Simulation summary

* C15 LuRh₂: PBE+D3 volume of the unit cell (24 atoms) 404.6 Å³
* Sr₂BaPbTe₄ (P2/m): r2SCAN meta-GGA unit cell volume (Z = 1) 309.7 Å³
* BaRh₂GaGe (I4mm): r2SCAN meta-GGA unit cell volume 211.3 Å³, number of formula units Z 2
* BaHg₂Sn₂ (P4/nmm): r2SCAN meta-GGA unit cell volume 297.2 Å³, number of formula units Z 2, volume per atom 29.72 Å³
* C₃H₆CrN₂O₆ (P2₁/m): DFT-LDA cell volume V (Z = 2) 335.7 Å³
* corundum-type Co₂O₃: HSE06 hybrid DFT cell volume V (hexagonal axes, 30 atoms) 251.1 Å³
* YTi2C2 (P-3m1): r2SCAN meta-GGA cell volume 72.55 Å³, number of atoms in the cell 5
* SnPt2SSe5 (Cm): rVV10 unit-cell volume 417.2 Å³, number of formula units Z 2
* Li₂O (Fm3̄m): DFT (PBE) cell volume V 102.2 Å³, number of atoms in the cell 12, volume per atom 8.516 Å³
* ordered In₀.₂₅Ga₀.₇₅Te (P3m1): PET-OMat-S+D3(BJ) (machine-learned potential) volume of the unit cell (8 atoms) 248.2 Å³
* 3C-SiC: DFT-LDA unit-cell volume (8 atoms) 80.59 Å³
* Tl₆WO₁₂ (R3̄): SevenNet-0 (machine-learned potential) volume of the unit cell (hexagonal axes) 815.2 Å³, number of atoms in the cell 57, volume per atom 14.30 Å³
* W₂CoRh (Pmm2): DFT (PBEsol) volume of the conventional unit cell (Z = 1) 54.61 Å³
* HfPtPdZn (I-4m2): r2SCAN meta-GGA unit cell volume 126.8 Å³, number of atoms in the cell 8, volume per atom 15.85 Å³
* spinel ZnCo₂S₄: r2SCAN meta-GGA cell volume V 879.8 Å³, number of atoms in the cell 56, volume per atom 15.71 Å³
* LiCd₂GaSe₃S (Cm): MACE-MPA-0 (machine-learned potential) unit cell volume 418.5 Å³, number of formula units Z 2, volume per atom 26.16 Å³
* quartz-type BPO₄: DFT (PBEsol) volume of the unit cell (Z = 3) 174.3 Å³, volume per atom 9.686 Å³
* In₂AlP₂As (I4̄m2): GFN1-xTB (tight binding) unit cell volume (Z = 2) 297.3 Å³
* HgZn₂S₃ (Fdd2): r2SCAN meta-GGA volume of the conventional unit cell 2060 Å³, number of atoms in the cell 96
* ScWCu₂C (P3): r2SCAN meta-GGA cell volume V (Z = 12) 789.0 Å³
* InGaN2 (P3m1): r2SCAN meta-GGA unit cell volume 54.25 Å³, number of atoms in the cell 4
* chalcopyrite-type CuPN₂: DFT (PBEsol) cell volume V 151.4 Å³, number of formula units Z 4
* InGa₄P₂Sb₃ (R3m): PET-MAD-S 1.6 (machine-learned potential) unit-cell volume (hexagonal axes) 793.4 Å³, number of atoms in the cell 30
* B1 HfN: rev-vdW-DF2 unit cell volume (Z = 4) 92.11 Å³
* TaPt (P4/mmm): DFT (PBEsol) cell volume V 31.76 Å³, number of formula units Z 1
* CaAl2Si2 (P-3m1): DFT (PBE) unit cell volume (5 atoms) 106.1 Å³, volume per atom 21.21 Å³
* CoPtAl₂ (P2₁): HSE06 hybrid DFT unit-cell volume (Z = 2) 109.2 Å³
* Mg₅SiP₂ (R3̄m): r2SCAN meta-GGA unit cell volume (hexagonal axes) 482.2 Å³, number of atoms in the cell 24, volume per atom 20.09 Å³
* Zr4NiPd (I422): MACE-MPA-0 (machine-learned potential) unit cell volume (Z = 2) 235.7 Å³, volume per atom 19.64 Å³
* HgAl(CO3)2 (R-3): r2SCAN meta-GGA cell volume (hexagonal axes) 342.6 Å³, number of formula units Z 3
* Ba2V5O8(PO4)4 (Cm): r2SCAN+U unit cell volume 1992 Å³, number of formula units Z 4
* Sr4Ga6O12S (I-43m): r2SCAN meta-GGA unit cell volume (Z = 2) 861.0 Å³